Simulation summary

| Crystal | Space group | Method | Remark | net magnetization [μ_B/atom] |
|---|---|---|---|---|
| Nb3Mn8Fe | P3m1, no. 156 | r2SCAN | - | 0.00 |
| V2PtS2Se4 | P3m1, no. 156 | HISS | - | 0.29 |
| ScNi6Ge4 | R-3m | r2SCAN | the magnetic order is undecided | 0.09 |
| CsGd3CCl6 | C2/m | r²SCAN+rVV10 | - | 0.00 |